With r2SCAN, we obtain for Mg3Ag4Ga2 intermetallic [C2/m] a heat of formation of -0.13 eV atom⁻¹.

With r²SCAN+D4, we obtain for a (01-13)-oriented surface of radium nitride Ra2N [P-3m1] a vacuum work function of 2.23 eV.

With r2SCAN, we obtain for Sr2CaLaPt [P4/mmm] an EFG tensor eigenvalue V_zz for Sr of -9.08 ×10²¹ V/m², a strontium electric field gradient (EFG) asymmetry parameter of 0.07, an abs(C_Q) for Sr of 66.9 MHz, a highest zero-field quadrupole resonance frequency of the Sr nuclei of 11.2 MHz, an EFG tensor eigenvalue V_zz for Ca of 0.92 ×10²¹ V/m² and a calcium electric field gradient (EFG) asymmetry parameter of 0.00.

Calculations on Al and Pd on each other's sites in Heusler Pd2HfAl [Fm-3m] (charge: 0) with r2SCAN yield a formation energy of a close antisite pair of 1.24 eV.